Calculations on a F vacancy in BaAl(BO<sub>3</sub>)F<sub>2</sub> (P-62c) with DD-RSH-CAM (remark: further charges may be stable) yield a transition level ε(+/0) measured from the VBM of 7.96 eV, a transition level ε(+/0) measured down from the CBM of 2.99 eV, a transition level ε(0/-) measured from the VBM of 8.32 eV and a transition level ε(0/-) measured down from the CBM of 2.63 eV.